Task: estimate the r²SCAN+U result for tetragonal Mg₃₀CoTiO₃₂ in P4/mmm, No. 123.
Answer: EFG Vzz (Co) 3.52 ×10²¹ V/m², EFG asymmetry (Co) 0.00, magnitude of e²qQ/h at the Co site 35.7 MHz, highest nuclear quadrupole resonance frequency of cobalt 7.66 MHz, EFG Vzz (Ti) 2.30 ×10²¹ V/m² and EFG asymmetry (Ti) 0.00

Q: What does r²SCAN give for orthorhombic SrTbCuSe₃ in Cmcm, No. 63?
A: The mean atomic volume is 24.6 Å3/atom.

Q: What does HSE06 give for tetragonal KNa₂CuO₂ in I4mm, No. 107?
A: The calculated electronic band gap is 3.28 eV.

Task: estimate the r²SCAN+rVV10 result for Y5Sb3 in Pnma.
Answer: magnetic moment per atom 0.09 Bohr magnetons per atom

Task: estimate the r²SCAN+rVV10 result for tetragonal CuAuIn₂Te₄ in I4̄, No. 82.
Answer: ΔHf -0.29 eV/atom

Q: What does r²SCAN give for monoclinic SrCuGaF₆ in C2, No. 5?
A: The EFG Vzz (Sr) is -1.54 ×10²¹ V/m², the EFG asymmetry (Sr) is 0.46, the magnitude of e²qQ/h at the Sr site is 11.4 MHz, the highest nuclear quadrupole resonance frequency of strontium is 1.86 MHz, the EFG Vzz (Cu) is -4.27 ×10²¹ V/m² and the EFG asymmetry (Cu) is 0.48.

Q: What does r²SCAN give for LaNiPdSnAs in P4/nmm?
A: The product of resistivity and electron mean free path along the least favourable axis is 72.7 ×10⁻¹⁶ Ω m².

Task: estimate the MACE-MPA-0 (machine-learned potential) result for tetragonal Fe₇PtNi₆ in P4/mmm, No. 123.
Answer: ΔHf -0.05 eV/atom

Task: estimate the PBEsol result for Mg3YZn4 in P4/mmm.
Answer: density of states within about 0.2 eV of the Fermi energy 0.418 states/eV per atom

Task: estimate the r²SCAN result for a neutral Sn vacancy in rock-salt SnSe in Fm-3m (32-atom cell).
Answer: calculated HOMO-LUMO energy gap ΔEHL 0.000 eV

Q: What does r²SCAN with HSE06 band edges give for O on As's site in GaAl3As4 in P-43m?
A: The charge-state transition level (+/0) referenced to the VBM is 1.26 eV, the charge-state transition level (+/0) under the CBM is 0.64 eV, the charge-state transition level (0/-) referenced to the VBM is 1.29 eV and the charge-state transition level (0/-) under the CBM is 0.61 eV.

Task: estimate the r²SCAN result for tetragonal Mg₃Pd₄Si in I4/mmm, No. 139.
Answer: plasma energy 6.50 eV, root-mean-square Fermi velocity 8.06 ×10⁵ m/s, resistivity–mean free path product (ρλ) 9.85 ×10⁻¹⁶ Ω m², minimum plasma frequency 6.39 eV, largest principal plasma frequency 6.72 eV and resistivity × MFP along the best axis 9.61 ×10⁻¹⁶ Ω m²

Q: What does r²SCAN + SOC give for tetragonal Mn₅FeCo₄ in P4/mmm, No. 123?
A: The orbital moment μL of Fe for spins parallel to the c axis is 0.056 μ_B.

Q: What does r²SCAN+U+rVV10 shifted to the HSE06 gap give for triclinic KPb₂TiBr₈ in P1̄, No. 2?
A: The index of refraction at 32° to the a-axis for a wavelength of 589 nm is 2.14, the refractive index at 589 nm at 19° to the c axis is 2.19 and the n (λ = 589 nm, E at 42° to b) is 2.23.

Q: What does GFN1-xTB (tight binding) give for orthorhombic InGa₃P₃As in Amm2, No. 38 (remark: without LO-TO splitting)?
A: The highest-frequency Γ mode without LO–TO splitting is 337 cm^-1.

Task: estimate the r²SCAN result for Mg(ClO4)2 in P21/c.
Answer: B/G ratio 1.58, longitudinal sound velocity vL 4.96 km s⁻¹, transverse elastic wave velocity vt 2.90 km s⁻¹, mean sound speed 3.22 km s⁻¹, Debye temperature (ΘD) 409 K and minimum lattice thermal conductivity 1.1 W/m·K

Task: estimate the r²SCAN result for Ga8S8Te3Se in Pmm2.
Answer: ΔHf -0.72 eV/atom

Task: estimate the r²SCAN result for Sr3CaMg3 in Cmmm.
Answer: real permittivity ε′ at 633 nm -6.6 and imaginary part of the dielectric constant at a wavelength of 633 nm 6.2

Q: What does PBEsol give for a vanadium-for-Cr substitution in cubic HfZrCr₄ in F4̄3m, No. 216 (sublattice concentration 1/16)?
A: The density of states within about 0.4 eV of the Fermi energy is 0.841 states/eV per atom.

Q: What does HSE06 give for trigonal TlAgPtF₆ in P312, No. 149?
A: The calculated minimum direct energy gap is 3.558 eV and the directionally averaged hole effective mass (harmonic mean) is 2.819 m_e.

Task: estimate the r²SCAN+rVV10 result for rhombohedral Rb₃KCaCl₆ in R3̄c, No. 167.
Answer: EFG Vzz (Cl) 1.51 ×10²¹ V/m², EFG asymmetry (Cl) 0.56, magnitude of e²qQ/h at the Cl site 2.98 MHz and highest nuclear quadrupole resonance frequency of chlorine 1.56 MHz

Task: estimate the DD-r²SCANH result for MgZnSe2 in P-4m2 (+0.75% shear strain between [100] and [001]).
Answer: calculated electronic band gap 3.41 eV

Task: estimate the r²SCAN+rVV10 result for tetragonal Cs₂PbICl₃ in I4mm, No. 107.
Answer: valence-band hole effective mass within the ab plane 0.31 m_e

Q: What does r²SCAN with HSE06 band edges give for a Mn-for-Sc substitution in cubic YSc₃O₆ in Ia3̄, No. 206 (remark: further charges may be stable)?
A: The no-phonon line energy for hole trapping by the defect in charge state -1 is 2.89 eV, the relaxation energy for hole capture in charge state -1 is 1.25 eV, the mean energy of the phonons coupled to hole capture by a centre of charge -1 is 56 meV, the lower-bound Huang-Rhys factor for capture of a hole by the defect with charge -1 is 22.5, the classical barrier for nonradiative hole capture in charge state -1 is 0.54 eV and the photoluminescence peak energy for radiative recombination of a valence-band hole with the defect in charge state -1 is 1.64 eV.